v2-sregTM run on platinum finished: D(E) averaged from about 0.4 eV below to about 0.4 eV above EF = 1.541 states/eV per atom
DFT-r2SCAN run on tetragonal Y5Pt2Ag [I4/mcm, #140] finished: (ρλ)_max (worst transport axis) = 26.8 ×10⁻¹⁶ Ω m², degree of transport spin polarisation = 1 %
r2SCAN with HSE06 band edges run on orthorhombic PtSnTe [Pca21, #29], As atom occupying a Te lattice site, defect formation energy minimized over growth conditions finished: charge-state 0 formation energy (EF at the VB maximum) = 0.75 eV, charge-state -1 formation energy (EF at the VB maximum) = 0.76 eV
DFT-r2SCAN run on orthorhombic YAuSnS3 [Pnma, #62], temp. 300 K finished: lattice thermal conductivity along the a axis = 0.94 W/m·K, κL along b = 1.8 W/m·K, κL,c = 1.0 W/m·K
r2SCAN+rVV10 run on orthorhombic Rb2Ag2ZrS4 [C222, #21] finished: hull distance = 17 meV atom⁻¹, E_coh = 4.11 eV atom⁻¹, mass per unit volume = 4.15 g/cc
DFT-r2SCAN run on hexagonal Mn2Sn [P63/mmc, #194] finished: maximum local spin magnetic moment μ_spin within a sphere = 4.04 Bohr magnetons, stabilization energy of the best altermagnetic state over the best competing magnetic state = -158 meV per magnetic atom
r2SCAN+U run on orthorhombic Na2MnGaF8 [Cmmm, #65] finished: volume per atom = 12.6 Å^3/atom
r2SCAN+rVV10 run on C12H10MgO5S [C2/c] finished: per-atom electron population of the occupied H(1s) states = 0.6, centroid of the occupied H 1s PDOS (E_VBM = 0) = -6.33 eV, per-atom electron population of the occupied C(2p) states = 2.8, centroid of the occupied C 2p PDOS (E_VBM = 0) = -4.91 eV, per-atom electron population of the occupied O(2p) states = 5.0, centroid of the occupied O 2p PDOS (E_VBM = 0) = -4.23 eV
DFT-HSE06 run on ferroelectric orthorhombic hafnium(IV) oxide, complex formed by a F atom occupying an O lattice site and a Sr atom occupying a Hf lattice site finished: binding energy Eb (> 0 is attractive) for EF at midgap = 0.85 eV, binding energy Eb (> 0 is attractive) for neutral defects = 4.94 eV
r2SCAN with spin–orbit coupling run on tetragonal Ag2Cu2TiS4 [I-42m, #121], mobile electrons finished: thermopower at 900 K for a doping level of 1e+18 cm⁻³ = -825 μV/K, thermopower at 900 K for a doping level of 1e+19 cm⁻³ = -628 μV/K, thermopower at 900 K for a doping level of 1e+20 cm⁻³ = -430 μV/K, thermopower at 900 K for a doping level of 1e+21 cm⁻³ = -238 μV/K
DFT-HSE06 run on tetragonal SrMnCl4 [I41/amd, #141] finished: largest sphere-integrated Mn moment magnitude = 4.34 Bohr magnetons
HSE06 with spin–orbit coupling run on K2ZnGe2O6 [C2221], electrons finished: thermopower at 600 K for a doping level of 1e+18 cm⁻³ = -472 μV/K, thermopower at 600 K for a doping level of 1e+19 cm⁻³ = -277 μV/K, thermopower at 600 K for a doping level of 1e+20 cm⁻³ = -109 μV/K
DFT-r2SCAN run on tetragonal Ca5Sn2Ge2Te3 [P4/mmm, #123] finished: net magnetization = 0.00 μ_B/atom
r2SCAN+rVV10 run on triclinic Rb4Fe2S5 [P-1, #2] finished: nearest-neighbour bond length d(Fe–S) = 2.21 Å, nearest-neighbour bond length d(Rb–S) = 3.14 Å
r2SCAN with HSE06 band edges run on YScO3 [Ibca], Sc on Y's site, site 8e at 0 0.25 0.04, in the growth that favours it most (remark: further charges may be stable) finished: energy of defect formation with the Fermi level at the gap centre = 0.03 eV
HISS run on tetragonal Sc4Au4CuAg3 [I4mm, #107] finished: D(E) averaged from about 0.4 eV below to about 0.4 eV above EF = 0.272 states/eV per atom, ΔE_mix vs. P4/mmm ScAuAg and P4/mmm ScAuCu = 7.626 meV atom⁻¹
DFT (LDA) run on Li2MgZnSb2 [P-4m2] finished: minimum optical phonon frequency ω_min at the Γ point (imaginary modes negative) = 63.81 cm-1
r2SCAN+rVV10 run on monoclinic P2Te [C2/m, #12] finished: optical reflectivity R at 450 nm = 37 %, optical reflectivity R at 550 nm = 37 %, optical reflectivity R at 633 nm = 40 %, optical reflectivity R at 650 nm = 41 %
DFT-r2SCAN run on hexagonal La3RuIn3Ge2 [P-62m, #189] finished: La 5d partial density of states at the Fermi level per eV per La atom = 0.64, La 4f partial density of states at the Fermi level per eV per La atom = 0.047, Ru 4d partial density of states at the Fermi level per eV per Ru atom = 0.61, In 5s partial density of states at the Fermi level per eV per In atom = 0.028, In 5p partial density of states at the Fermi level per eV per In atom = 0.26, Ge 4s partial density of states at the Fermi level per eV per Ge atom = 0.009
DFT-HSE06 run on tetragonal RbMnBi [P4/nmm, #129] finished: theoretical min. direct gap = 1.09 eV
MS-PBEl run on (10-10)-oriented trigonal TaWN surface [P31m, #157], t_film = 18.0 Å finished: work function Φ = 4.10 eV
DFT-r2SCAN run on monoclinic MoSnS2Se2 [Pm, #6] finished: theoretical electronic band gap = 0.00 eV
r2SCAN with spin–orbit coupling run on CaGa2As2 [P63/mmc], holes (remark: The undoped crystal's own electrons and holes change the coefficient by 10 μV/K or more up to 10¹⁸ per cm³ at 600 K and up to 10¹⁹ at 900 K, and the second set's often at heavier doping and lower temperature too. Those values hang on the gap, and on giving electrons and holes the same relaxation time. r2SCAN usually makes a gap too narrow. HSE06 gives these bands a gap of 0.47 eV) finished: thermopower at 600 K for a doping level of 1e+18 cm⁻³ = 147 μV/K, thermopower at 600 K for a doping level of 1e+19 cm⁻³ = 181 μV/K, thermopower at 600 K for a doping level of 1e+20 cm⁻³ = 67 μV/K
r2SCAN+rVV10 shifted to the HSE06 gap run on C16H16Cl2N4O6 [P-1] finished: direct optical absorption onset E_onset at 1 μm⁻¹ = 3.61 eV, theoretical excess of the optical onset over the energy gap = 0.03 eV, direct optical absorption onset E_onset at 10 μm⁻¹ = 3.93 eV, direct optical absorption coefficient α at λ = 589 nm = 0.00 per μm, theoretical maximum power conversion efficiency of a 0.5 μm thick solar cell from direct absorption = 0.8 %
DFT-r2SCAN run on rhombohedral Hf2Rh3Sn2 [R3m, #160] finished: density of states at the Fermi energy = 0.46 per eV per atom
r2SCAN+rVV10 run on CuZn(110)/wurtzite-type AlN(11−20) interface (remark: this method failed its lab check) finished: interface separation energy = 1.56 J m-2, Wad (capped at 2γ_metal) = 1.56 J m-2, contact angle = 92 degrees
HSE06 with spin–orbit coupling run on α-quartz GeO2 [P3121], electrons finished: thermopower at room temperature for a doping level of 1e+18 cm⁻³ = -380 μV/K, thermopower at room temperature for a doping level of 1e+19 cm⁻³ = -192 μV/K, thermopower at room temperature for a doping level of 1e+20 cm⁻³ = -58 μV/K
DFT-r2SCAN run on tetragonal CaScPt [P4/nmm, #129] finished: average Bader charge of Ca = 1.35 e, average Bader charge of Sc = 1.48 e, average Bader charge of Pt = -2.82 e
r2SCAN+U and HSE06 run on monoclinic BiCrAsO6 [C2, #5] finished: frequency ω of the strongest infrared-active mode = 494 cm-1, integrated IR intensity (strongest peak) = 1735 km/mol, IR intensity summed over all modes = 10744 km/mol, max. polar LO freq. = 758 cm-1
DFT-r2SCAN run on AgAlGe2O6 [C2/c] finished: energy separation ΔE to the next valence band = 0.16 eV
r2SCAN+rVV10 run on orthorhombic CsK5O2I2 [Cmmm, #65] finished: volume per atom = 30.8 Å^3/atom
r2SCAN+U shifted to the HSE06 gap run on triclinic Li2WSi2O7 [P-1, #2] finished: long-wavelength index of refraction = 1.80, ion-clamped dielectric constant = 3.25, real part of the complex refractive index at 589 nm = 1.83, zero-frequency electronic birefringence Δn(0) = 0.070, optical birefringence at 589 nm = 0.079, direct optical absorption onset E_onset at 1 μm⁻¹ = 3.54 eV